{"formula": "Al2Ga4PSb2As3", "sg": "#1", "xc": "r²SCAN", "volume per atom [Å3/atom]": 24.3}
{"formula": "beta′-MoO3", "sg": "P21/c", "case": "O 1s core level", "xc": "HSE06", "binding energy below the valence band edge [eV]": 526.69}
{"formula": "Ba3GeS4", "sg": "P4/mmm", "xc": "mBJ", "mh* (harmonic average over directions) [m0]": 0.442}
{"formula": "TiCr2K2Se6", "sg": "#12", "xc": "r2SCAN+rVV10", "dNN(Cr–Se) [Å]": 2.54, "dNN(Ti–Se) [Å]": 2.56, "dNN(K–Se) [Å]": 3.23}
{"formula": "Cd2BiAg3O6", "sg": "#12", "case": "lithium on the cadmium site, in equilibrium with the phases into which the crystal would decompose", "xc": "r2SCAN with HSE06 band edges", "remark": "further charges may be stable", "formation energy (EF = Eg/2) [eV]": 1.24}
{"formula": "Fm-3m MgO (100)/P42/nmc HfO2 (001) heterojunction", "xc": "r2SCAN+rVV10 with HSE06 band edges", "barrier height for holes going from the film to the substrate [eV]": 2.25, "barrier height for electrons going from the substrate to the film [eV]": 2.63}
{"formula": "chalcopyrite AgGaS2", "sg": "I-42d", "xc": "r²SCAN", "specific heat at constant volume at 298 K [J g⁻¹ K⁻¹]": 0.376}
{"formula": "Ga3Cu", "sg": "#71", "xc": "r²SCAN", "intraband plasma frequency [eV]": 7.31, "root-mean-square Fermi velocity [×10⁵ m/s]": 10.5, "product of resistivity and mean free path [×10⁻¹⁶ Ω m²]": 10.1, "minimum plasma energy ħω_p [eV]": 6.53, "highest plasma frequency ωp in any direction [eV]": 7.97, "resistivity scaling figure of merit ρλ for the best axis [×10⁻¹⁶ Ω m²]": 8.92}
{"formula": "Sn2CeNaCl8", "sg": "#2", "xc": "r2SCAN+U", "formation energy from the elements [eV/atom]": -1.77}
{"formula": "CuAuCo", "sg": "#156", "case": "+1% biaxial strain in the (11-20) plane", "xc": "HISS", "magnetic moment [μB per atom]": 0.68}
{"formula": "Co2TiZr2Sc", "sg": "#72", "xc": "r²SCAN", "zz component of the Co electric-field-gradient tensor in its principal axis system [×10²¹ V/m²]": 6.59, "cobalt electric field gradient (EFG) asymmetry parameter": 0.22, "magnitude of the Co quadrupole coupling constant [MHz]": 66.9, "Co NQR frequency ν_NQR (highest line) [MHz]": 14.3}
{"formula": "SnSe2", "sg": "Fd-3m", "case": "at 300 K", "xc": "r2SCAN+rVV10", "cutoff frequency for 50% of the phonon heat transport [cm^-1]": 33, "cutoff frequency for 90% of the phonon heat transport [cm^-1]": 118}
{"formula": "Al2Sc6ON", "sg": "#225", "xc": "r²SCAN", "shear modulus [GPa]": 86.3, "Young's modulus E [GPa]": 206, "Poisson's ratio (μ)": 0.19, "D_calc [g/cm3]": 3.48, "bulk modulus (K) [GPa]": 112, "universal anisotropy": 0.00}
{"formula": "Ir (001)/YF3 (010) (β-YF3 structure) interface", "xc": "r2SCAN+rVV10", "remark": "this method failed a lab check: a work of adhesion's change between two substrates", "work of separation W_sep [J m⁻²]": 0.49, "work of adhesion (capped at twice the metal surface energy) [J m⁻²]": 0.49, "contact angle [deg]": 149}
{"formula": "La4GeBiN", "sg": "#63", "xc": "r2SCAN+rVV10", "total spin mag. moment incl. SO coupling [μB per formula unit]": 1.38}
{"formula": "Al8CdCaO14", "sg": "#5", "case": "+1.5% uniaxial strain along [010], other dimensions held", "xc": "GGA-PBEsol", "remark": "without LO-TO splitting", "maximum zone-center phonon frequency (no LO-TO splitting) [cm^-1]": 889}